Simulation summary

Formula & Space group & Method & Linear birefringence & Refractive index \\
\hline
Mo2O6·H2O & P21, monoclinic & r²SCAN, of the electrons alone, at long wavelengths & 0.262 & 2.018 \\